First-principles data

r²SCAN predicts that cubic LiB in #227 has a formation energy from the elements of 0.18 eV atom⁻¹.

r2SCAN+D3(BJ) gives tetragonal Li<sub>2</sub>MgCdF<sub>6</sub> in #123 a formation energy from the elements of -2.81 eV atom⁻¹.

r²SCAN gives LiInGe2O6 in C2/c a formation energy from the elements of -1.93 eV atom⁻¹.

rev-vdW-DF2 predicts that Pt4Se7S in P3m1 has a formation energy from the elements of -0.38 eV atom⁻¹.

r²SCAN predicts that orthorhombic RbNpTaO<sub>6</sub> in #74 has a formation energy from the elements of -2.94 eV atom⁻¹.

r²SCAN gives GeSi2N4 in P21/m a formation energy from the elements of -0.89 eV atom⁻¹.

GGA-PBEsol gives trigonal Ba<sub>2</sub>I<sub>3</sub>Br in #164 a formation energy from the elements of -1.99 eV atom⁻¹.

r²SCAN gives Co2Ni3As2 in Ibam a formation energy from the elements of -0.10 eV atom⁻¹.